Within r2SCAN+rVV10, TiZrPbSe6 (R3) is found to have a unit cell volume (hexagonal axes, 27 atoms) of 679.0 Å³ and a volume per atom of 25.15 Å³.

Within PET-OMAD-S (machine-learned potential), Mg4IrPtAl2 (P-6m2) is found to have a conventional cell volume of 139.6 Å³ and a number of atoms in the cell of 8.

Within PET-OMAD-S (machine-learned potential), Ta6AlSb (Pm-3) is found to have a conventional cell volume of 140.4 Å³ and a number of formula units Z of 1.

Within MACE-MPA-0+D3(BJ) (machine-learned potential), MgZnGe2O6 (R3) is found to have a conventional cell volume (hexagonal axes) of 299.6 Å³ and a number of formula units Z of 3.

Pb7SnS6Se2 (C2/m) was studied in DFT (PBEsol), where its conventional cell volume equals 835.7 Å³, its number of formula units Z equals 2 and its volume per atom equals 26.11 Å³.

Within DFT (PBEsol), Mn5Ga2Ge (I-4m2) (remark: not the ground state) is found to have a volume of the conventional unit cell (Z = 2) of 195.0 Å³.

La2HfO5 (Pnma) was studied in hybrid DFT (HSE06), where its unit cell volume (Z = 4) equals 522.6 Å³.

Within DFT (r2SCAN), Pt2CuHg2 (I4/mmm) is found to have a unit cell volume (Z = 2) of 170.1 Å³.

RuPt (Pmma) was studied in r2SCAN+rVV10, where its volume of the unit cell equals 57.08 Å³ and its number of atoms in the cell equals 4.

Within PBEsol+U, Cu2ZnSnSe4 (I-42m) is found to have a unit cell volume of 361.0 Å³ and a number of atoms in the cell of 16.

Within DFT (r2SCAN), Ti3N2S (P6_3/mmc) is found to have a volume of the unit cell of 133.2 Å³, a number of formula units Z of 2 and a volume per atom of 11.10 Å³.

luzonite AlGa3As4 (P-43m) was studied in PET-MAD-S 1.6 (machine-learned potential), where its volume of the conventional unit cell (8 atoms) equals 182.7 Å³.

AuNiP (P4/nmm) was studied in DFT (r2SCAN), where its unit cell volume (Z = 2) equals 86.15 Å³.

Hf2TiMoO8 (P2/m) was studied in SevenNet-l3i5 (machine-learned potential), where its volume of the unit cell equals 144.9 Å³, its number of atoms in the cell equals 12 and its volume per atom equals 12.07 Å³.

Within DFT (PBEsol), Zn7Ga3 (P-1) is found to have a volume of the conventional unit cell (Z = 1) of 152.2 Å³.

AlTiPt6 (P4/mmm) was studied in SevenNet-0 (machine-learned potential), where its unit cell volume (Z = 1) equals 122.3 Å³.